Computed values

YRh3Zn2 (P6/mmm, No. 191) by r2SCAN meta-GGA → Rh–Zn nearest-neighbor distance 2.51 angstrom, Y–Zn nearest-neighbor distance 3.11 angstrom
Gd2PuO6 (Immm, No. 71) by r2SCAN+U → distance to the convex hull 52 meV/atom, ρ 9.37 g/cc